First-principles data

## Cs3WF6 (P4/mnc)
r2SCAN+U results
effective density of valence states at 300 K: 3.1e+21 per cm³
distance to the next valence band of its spin: 0.00 eV

## Rb4IO6 (R-3c)
r2SCAN results
resistivity times mean free path along worst axis: 292 ×10⁻¹⁶ Ω m²
spin polarisation of current: -100 %

## CsBiGeS4 (P21/c)
r2SCAN+rVV10 results
bulk over shear modulus: 1.58
longitudinal sound speed: 2.90 km/s
transverse sound speed: 1.70 km/s
mean sound speed: 1.89 km/s
Debye temperature: 184 K
minimum lattice thermal conductivity: 0.38 W/(m K)

## NbTe2Br2 (P-1), biaxially strained by +4.5% in the (001) plane, cell otherwise fixed
PET-OMat-S+D3(BJ) (machine-learned potential) results
lowest optical phonon at the zone centre (negative if imaginary): 50.44 cm⁻¹